First-principles data

* tetragonal PTO, at 15 GPa: DFT (PBEsol) lowest optical phonon at the zone centre (negative if imaginary) 26.21 cm⁻¹
* calcium copper arsenide CaCu4As2 (space group R-3m, #166): r2SCAN meta-GGA bulk modulus 90 GPa
* RbInSn2 (space group P212121): r2SCAN meta-GGA net magnetic moment 0.00 μB per atom
* GeTe4Zr(110) slab (space group Cmc21, #36), thickness t = 3.9 Å: r2SCAN meta-GGA surface ionization energy 5.25 eV